r2SCAN meta-GGA predicts that hexagonal Sc2(TeO3)3 [P63/m, No. 176] (for T = 300 K) has a third-order force as a percentage of the second-order force for classical thermal displacements of 16, a percent 4-phonon contribution to τ⁻¹ of heat-carrying phonons of 22 and a tunnelling contribution as a percentage of thermal conductivity of 18.